First-principles data

Compound & Space group & Method & Remark & Result \\
\hline
GaCr$_2$N & P6$_3$/mmc & PBEsol & - & unit cell volume 86.37 Å³; number of formula units Z 2 \\
Ga$_3$ScBi$_4$Ba$_8$O$_{24}$ & I4/mmm & r2SCAN & - & unit cell volume 1129 Å³; number of atoms in the cell 80 \\
GaZr$_2$Hf$_2$Si & C2 & PBEsol & - & unit cell volume (12 atoms) 227.7 Å³ \\
InGdSe$_2$ & R-3m & HSE06 & - & conventional cell volume (hexagonal axes, Z = 3) 351.3 Å³; volume per atom 29.28 Å³ \\
Pt2AgCu & P4mm & r2SCAN-L & - & conventional cell volume 60.62 Å³; number of atoms in the cell 4 \\
buetschliite (CaK$_2$C$_2$O$_6$) & - & LDA+U & - & unit cell volume (hexagonal axes) 423.5 Å³; number of atoms in the cell 33 \\
GaS & Cm & r2SCAN+D3(BJ) & - & unit cell volume (Z = 4) 172.1 Å³ \\
GaInCu$_2$S$_4$ & I-4 & PBEsol & - & cell volume 311.7 Å³; number of atoms in the cell 16 \\
cubic TiBaO$_3$ & Pm-3m & r2SCAN+rVV10 & - & volume of the conventional unit cell 63.15 Å³; number of formula units Z 1 \\
Ti$_3$SrBa$_2$O$_9$ & Cmm2 & PBE+U & doubtful: this method may have relaxed the cell to another structure than the given one & unit-cell volume 390.6 Å³; number of formula units Z 2 \\
HgZn3SSe3 & Cm & PBEsol & - & unit cell volume 367.2 Å³; number of formula units Z 2; volume per atom 22.95 Å³ \\
Be$_6$SiO$_8$ & Pnma & r2SCAN & - & cell volume V (60 atoms) 456.6 Å³ \\
CuCs$_3$O$_3$ & P-1 & r2SCAN & - & cell volume 319.1 Å³; number of formula units Z 2 \\
LiNbO3-type TiMgO$_3$ & R3c & rigid-ion Morse (force field) & - & cell volume (hexagonal axes, 30 atoms) 308.6 Å³ \\
ZrNbB$_2$ & Amm2 & OFR2 & - & unit cell volume (Z = 2) 98.61 Å³ \\
HgPbO & P4/nmm & r2SCAN+rVV10 & - & unit-cell volume (6 atoms) 136.4 Å³; volume per atom 22.73 Å³ \\